Calculated properties

We ran r²SCAN+D4 on Bi<sub>4</sub>TeSe<sub>2</sub> in R-3m and found that its unit cell volume (hexagonal axes) is 676.8 Å³ and its number of atoms in the cell is 21.